First-principles data

crystal, symmetry, case, theory, remark, result
La₂NiAu₃Ga₄, P4̄m2, -, r2SCAN meta-GGA, -, volume 20.1 Å³ per atom
CrTeSe, P2₁/m, -, r²SCAN+rVV10, -, log moment slope with log volume 0.42; hydrostatic bulk modulus 38.7 GPa
Mg4NiCu3, P4/mmm, -, r2SCAN meta-GGA, -, formation energy -0.06 eV per atom
hexagonal Os(0001)/trigonal HfS₂(0001), -, -, r²SCAN+rVV10, -, shortest distance across 2.39 Å; interface dipole 0.22 eV
Co₂Si₂Ge, P3̄m1, on the lattice of Co2Ga2Ge, HSE12, -, density of states within about 0.2 eV of the Fermi level 0.238 states/eV per atom
LiGaO2, Cm, -, r2SCAN meta-GGA, -, "electron mass in the lightest direction 0.37 mₑ; electron mass in the heaviest direction 25.33 mₑ; electrons' distance to the next band at their edge 0.47 eV; electrons' least distance to the next band, among the states near their edge 0.40 eV; distance from the electrons' edge to the other spin's 0.00 eV; hole mass in the lightest direction 0.92 mₑ"
Eu₂FeSbO₆, C2/m, -, r²SCAN+U, -, nearest neighbours (Sb–O) 1.97 Å; nearest neighbours (Fe–O) 2.08 Å; nearest neighbours (Eu–O) 2.41 Å
cubic potassium trifluorocobaltate(II), -, -, PBE0, -, formation energy -2.73 eV per atom
Ba₂CaAu₂, P4/mbm, -, r2SCAN meta-GGA, -, daylight through a 10 nm film 51 %; width of hyperbolic range 0.00 eV; mean interband ε2 from 800 to 2500 nm 35
carborundum (SiC), -, "In diffusing interstitially, 3C, q=+3", RPA+ on r²SCAN's orbitals, this method missed its lab check, migration barrier (in all three dimensions) 3.60 eV
YNi₃B, Imma, -, r2SCAN meta-GGA, -, mean Bader charge (Y) 1.75 e; mean Bader charge (Ni) -0.45 e; mean Bader charge (B) -0.42 e
NaMoP₂O₇, P2₁/c, -, r²SCAN+U, -, elastic constant (C44) 87.5 GPa; elastic constant (C55) 32.5 GPa; elastic constant (C66) 45.3 GPa; elastic constant (C15) -1.8 GPa; elastic constant (C25) -8.9 GPa; elastic constant (C35) -3.2 GPa